HSE06 gives tetragonal Cd₃Pt₄Zn in I4/mmm a unit cell volume of 262.4 Å³ and a number of formula units Z of 2.